Simulation summary

CoNi2Ga3 (space group P4/mmm)
functional: r²SCAN
shortest Co–Ga bond length: 2.48 Å
shortest Ni–Ga bond length: 2.48 Å

TlSrIn2Br5 (space group No. 36)
functional: r2SCAN+rVV10
shortest Sr–Br bond length: 3.02 Å
shortest In–Br bond length: 3.10 Å
shortest Tl–Br bond length: 3.15 Å

TlRu(HF2)F4 (space group P1)
functional: r²SCAN
shortest H–F bond length: 1.12 Å
shortest Ru–F bond length: 1.85 Å
shortest Tl–F bond length: 2.69 Å

BaCuBi2 (space group No. 129)
functional: r2SCAN+rVV10
shortest Cu–Bi bond length: 2.70 Å
first-neighbor distance r(Bi–Bi): 3.28 Å
shortest Ba–Bi bond length: 3.55 Å

Sr2Mn2CmO7 (space group No. 139)
functional: r2SCAN+U
shortest Mn–O bond length: 1.91 Å
shortest Sr–O bond length: 2.47 Å
minimum Cm–O interatomic distance: 2.63 Å

NiGaTeO6 (space group No. 163)
functional: r2SCAN+U
shortest Te–O bond length: 1.93 Å
shortest Ga–O bond length: 1.98 Å
shortest Ni–O bond length: 2.09 Å

TeSe2O6 (space group R3)
functional: r2SCAN+rVV10
shortest Se–O bond length: 1.71 Å
shortest Te–O bond length: 2.16 Å

Ta12P7 (space group No. 174)
functional: r²SCAN
shortest Ta–P bond length: 2.49 Å

Zr2NiPdSn2 (space group No. 6)
functional: r²SCAN
shortest Zr–Ni bond length: 2.61 Å
shortest Ni–Sn bond length: 2.64 Å
shortest Zr–Pd bond length: 2.71 Å

SrCuP2O7 (space group No. 14)
functional: r²SCAN
shortest P–O bond length: 1.50 Å
shortest Cu–O bond length: 1.91 Å
shortest Sr–O bond length: 2.50 Å

Mg2CoGe2 (space group C2/m)
functional: r²SCAN
shortest Co–Ge bond length: 2.30 Å
shortest Mg–Ge bond length: 2.75 Å

Ca2Au2Al (space group No. 12)
functional: r²SCAN
shortest Au–Al bond length: 2.56 Å
shortest Ca–Au bond length: 3.08 Å

V5CrGa2 (space group No. 139)
functional: r²SCAN
shortest V–Cr bond length: 2.54 Å
first-neighbor distance r(V–V): 2.54 Å
shortest V–Ga bond length: 2.65 Å

Cs3GdF6 (space group No. 87)
functional: r²SCAN
shortest Gd–F bond length: 2.22 Å
shortest Cs–F bond length: 2.87 Å

CsVHP3O10 (space group No. 15)
functional: r2SCAN+U
shortest H–O bond length: 1.19 Å
shortest P–O bond length: 1.50 Å
shortest V–O bond length: 1.97 Å
shortest Cs–O bond length: 3.09 Å

C18H14O (space group No. 2)
functional: r2SCAN+rVV10
shortest C–H bond length: 1.08 Å
shortest C–O bond length: 1.22 Å
first-neighbor distance r(C–C): 1.34 Å

KNa2VF6 (space group No. 14)
functional: r2SCAN+U
shortest V–F bond length: 1.92 Å
shortest Na–F bond length: 2.24 Å
shortest K–F bond length: 2.44 Å

Nb8Pt (space group No. 139)
functional: r²SCAN
first-neighbor distance r(Nb–Nb): 2.83 Å
shortest Nb–Pt bond length: 2.84 Å

La3Mg3IrIn2 (space group No. 189)
functional: r²SCAN
shortest La–Ir bond length: 2.84 Å
first-neighbor distance r(Mg–Mg): 2.95 Å
shortest Mg–In bond length: 3.01 Å

MgHfNi2 (space group No. 123)
functional: r²SCAN
shortest Hf–Ni bond length: 2.65 Å
shortest Mg–Ni bond length: 2.76 Å

Y2RhGeSi (space group No. 12)
functional: r²SCAN
first-neighbor distance r(Si–Si): 2.45 Å
shortest Rh–Si bond length: 2.46 Å
shortest Rh–Ge bond length: 2.50 Å
shortest Y–Ge bond length: 3.00 Å
shortest Y–Si bond length: 3.00 Å

LaFe2B6 (space group No. 71)
functional: r²SCAN
first-neighbor distance r(B–B): 1.75 Å
shortest Fe–B bond length: 2.12 Å
shortest La–B bond length: 2.83 Å

Sc3Ir2Si4 (space group C2/m)
functional: r²SCAN
shortest Ir–Si bond length: 2.35 Å
shortest Sc–Si bond length: 2.71 Å

MgPd3Al3 (space group No. 166)
functional: r²SCAN
shortest Pd–Al bond length: 2.58 Å
shortest Mg–Pd bond length: 2.65 Å